r2SCAN predicts that a random solid solution of Sr2Ru0.467Rh0.533O4 in I4/mmm, No. 139 has a mean nearest neighbour distances (Ru–O) of 1.96 Å and a mean nearest neighbour distances (Rh–O) of 2.02 Å.
r²SCAN+rVV10 predicts that a random solid solution of CdSe0.886S0.114 in P6_3mc, No. 186 has a mean nearest neighbour distances (Cd–S) of 2.55 Å and a mean nearest neighbour distances (Cd–Se) of 2.64 Å.
r²SCAN+U gives a random solid solution of GdAl0.875V0.125O3 in Pnma, No. 62 a mean nearest neighbour distances (V–O) of 1.99 Å and a mean nearest neighbour distances (Al–O) of 1.91 Å.
r2SCAN gives a random solid solution of Pt0.508Au0.492 in Fm-3m, No. 225 a mean nearest neighbour distances (Au–Au) of 2.86 Å, a mean nearest neighbour distances (Au–Pt) of 2.86 Å and a mean nearest neighbour distances (Pt–Pt) of 2.82 Å.
r²SCAN+rVV10 gives a random solid solution of GeS1.5Se0.5 in Fdd2, No. 43 a mean nearest neighbour distances (Ge–Se) of 2.36 Å and a mean nearest neighbour distances (Ge–S) of 2.23 Å.
r²SCAN+rVV10 gives a random solid solution of AgGaTeS in I-42d, No. 122 a mean nearest neighbour distances (Ag–Te) of 2.78 Å, a mean nearest neighbour distances (Ag–S) of 2.56 Å, a mean nearest neighbour distances (Ga–Te) of 2.60 Å and a mean nearest neighbour distances (Ga–S) of 2.32 Å.
r2SCAN predicts that a random alloy of Y1.792Sc0.208O3 in Ia-3 has a mean nearest neighbour distances (Y–O) of 2.28 Å and a mean nearest neighbour distances (Sc–O) of 2.18 Å.
r2SCAN predicts that a random alloy of ZnSn0.625Ge0.375P2 in I-42d has a mean nearest neighbour distances (Sn–P) of 2.51 Å and a mean nearest neighbour distances (Ge–P) of 2.36 Å.
r²SCAN+rVV10 gives a random solid solution of W0.639Mo0.361Se2 in P6_3/mmc, No. 194 a mean nearest neighbour distances (Mo–Se) of 2.53 Å and a mean nearest neighbour distances (W–Se) of 2.53 Å.
r²SCAN+rVV10 gives a random solid solution of Ni0.5Pt0.5Te2 in P-3m1, No. 164 a mean nearest neighbour distances (Pt–Te) of 2.69 Å and a mean nearest neighbour distances (Ni–Te) of 2.60 Å.
r²SCAN+rVV10 gives a random alloy of CdSnAs0.75P1.25 in I-42d a mean nearest neighbour distances (Cd–As) of 2.64 Å, a mean nearest neighbour distances (Cd–P) of 2.57 Å, a mean nearest neighbour distances (Sn–As) of 2.60 Å and a mean nearest neighbour distances (Sn–P) of 2.53 Å.
r²SCAN+rVV10 gives a random solid solution of W0.111Mo0.889Se2 in P6_3/mmc, No. 194 a mean nearest neighbour distances (Mo–Se) of 2.53 Å and a mean nearest neighbour distances (W–Se) of 2.53 Å.
r2SCAN predicts that a random alloy of Zn0.25Cd0.75TiO3 in R-3 has a mean nearest neighbour distances (Zn–O) of 2.19 Å and a mean nearest neighbour distances (Cd–O) of 2.30 Å.
r²SCAN+U gives a random alloy of BaMo0.25Nb0.75O3 in Pm-3m a mean nearest neighbour distances (Mo–O) of 2.11 Å and a mean nearest neighbour distances (Nb–O) of 2.04 Å.
r²SCAN+rVV10 predicts that a random solid solution of Mo0.25Pt0.75Se2 in P-3m1, No. 164 has a mean nearest neighbour distances (Pt–Se) of 2.51 Å and a mean nearest neighbour distances (Mo–Se) of 2.58 Å.
r²SCAN+rVV10 gives a random solid solution of CdTe0.625Se0.375 in P6_3mc, No. 186 a mean nearest neighbour distances (Cd–Se) of 2.67 Å and a mean nearest neighbour distances (Cd–Te) of 2.81 Å.